Calculated properties

- OsCrCaP2 [I-4m2]: DFT-r2SCAN formation energy relative to the convex hull 5 meV atom⁻¹, cohesive energy (E_coh) 4.87 eV atom⁻¹, density of states at the Fermi energy 0.26 per eV per atom, unenhanced Sommerfeld coefficient γ 3.00 mJ/(mol K²), density 7.11 g/cm3, DFT+SOC formation energy -0.764 eV atom⁻¹
- Ca2NiAsN [P4/mmm]: DFT-r2SCAN formation energy relative to the convex hull 73 meV atom⁻¹, cohesive energy (E_coh) 4.20 eV atom⁻¹, density of states at the Fermi energy 0.40 per eV per atom, unenhanced Sommerfeld coefficient γ 4.75 mJ/(mol K²), density 4.16 g/cm3
- GaFe6Ge [P4/mmm]: DFT-r2SCAN formation energy relative to the convex hull 49 meV atom⁻¹, cohesive energy (E_coh) 4.39 eV atom⁻¹, density of states at the Fermi energy 0.54 per eV per atom, unenhanced Sommerfeld coefficient γ 10.24 mJ/(mol K²), density 8.19 g/cm3
- Pd6NiCo2 [C2/m]: DFT-r2SCAN formation energy relative to the convex hull 33 meV atom⁻¹, cohesive energy (E_coh) 4.30 eV atom⁻¹, density of states at the Fermi energy 0.72 per eV per atom, unenhanced Sommerfeld coefficient γ 15.21 mJ/(mol K²), density 10.81 g/cm3